Simulation summary

With DFT (r2SCAN), we obtain for Cs2BaSn2O6 (space group I4/mmm) a total spin moment per formula unit of 0.00 μB.